Simulation summary

We ran hybrid DFT (HSE06) on K3Tl2US6 (P-1) and found that its calculated band gap is 0.71 eV.

When Ta3Mo3C (P21/m) is calculated with DFT (r2SCAN), the calculated band gap is 0.00 eV.